Formula, Symmetry, Functional, Result
InIrLi2, #216, optB86b-vdW, volume of the conventional unit cell (Z = 4) 248.1 Å³; volume per atom 15.51 Å³
NaCHN4·H2O, #51, r²SCAN+rVV10, volume of the conventional unit cell (Z = 2) 200.6 Å³; volume per atom 10.03 Å³
AgNiCa, #74, DFT-PBEsol, volume of the conventional unit cell 213.5 Å³; number of formula units Z 4
InCo2Zr2, #127, DFT-r2SCAN, volume of the conventional unit cell 174.3 Å³; number of formula units Z 2
double perovskite WNiBa2O6, -, DFT-PBEsol, volume of the conventional unit cell 513.7 Å³; number of atoms in the cell 40
Pd4Lu, #87, DFT-r2SCAN, volume of the conventional unit cell (Z = 2) 164.3 Å³; volume per atom 16.43 Å³
Mg3BN3, #123, r²SCAN0, volume of the conventional unit cell 73.40 Å³; number of atoms in the cell 7
FeCrB2O6, #155, r²SCAN+rVV10, volume of the conventional unit cell (hexagonal axes) 523.2 Å³; number of formula units Z 6; volume per atom 8.720 Å³
C4H6N2S2Si, #59, HSE06+D3, volume of the conventional unit cell (30 atoms) 420.4 Å³
B2O2S, #11, r²SCAN+rVV10, volume of the conventional unit cell (20 atoms) 286.2 Å³; volume per atom 14.31 Å³
InZr3, #47, DFT-PBEsol, volume of the conventional unit cell 86.97 Å³; number of atoms in the cell 4; volume per atom 21.74 Å³
Pt2LaSrGe6, #38, PET-OMat-S (machine-learned potential), volume of the conventional unit cell (Z = 2) 417.0 Å³
HfSSe, #156, DFT (LDA), volume of the conventional unit cell (3 atoms) 65.98 Å³; volume per atom 22.00 Å³
Al2NiTc2Cr4B6, #65, DFT-r2SCAN, volume of the conventional unit cell (Z = 2) 287.4 Å³
kesterite Ag2ZnGeS4, I-4, DFT-r2SCAN, volume of the conventional unit cell (16 atoms) 343.5 Å³; volume per atom 21.47 Å³
Zn6AuCa2, #164, optB88-vdW, volume of the conventional unit cell (9 atoms) 167.2 Å³
Tl3CdSb, P21/m, HISS, volume of the conventional unit cell 284.6 Å³; number of formula units Z 2
KSnCl3, R3c, r²SCAN+rVV10, volume of the conventional unit cell (hexagonal axes) 975.0 Å³; number of atoms in the cell 30
hexagonal MoTe2, -, r²SCAN+D4, volume of the conventional unit cell 170.3 Å³; number of atoms in the cell 6
NiCo3, #221, CHGNet 0.3.0 (machine-learned potential), volume of the conventional unit cell (4 atoms) 43.44 Å³; volume per atom 10.86 Å³
AlZn5La2, #38, DFT-r2SCAN, volume of the conventional unit cell (Z = 2) 326.2 Å³
ErSeI, Pmmn, DFT-PBE, volume of the conventional unit cell (Z = 2) 239.8 Å³
Ag3InTiS4, P-43m, r²SCAN+rVV10, volume of the conventional unit cell 224.5 Å³; number of atoms in the cell 9; volume per atom 24.95 Å³
Ga4In4P2Sb5As, #42, PET-OMat-S (machine-learned potential), volume of the conventional unit cell (64 atoms) 1906 Å³